First-principles data

When the (10-10) surface of ScZnIn (P-62m) (19.7 Å film) is calculated with DFT-PBEsol, the γ_surf is 1.26 J/m^2.
When the (110) surface plane of tetragonal NbMo₂ intermetallic (No. 139) (9.0 Å thick film) is calculated with HISS (remark: doubtful: it includes the strain energy of another functional's geometry), the γ_surf is 3.25 J/m^2.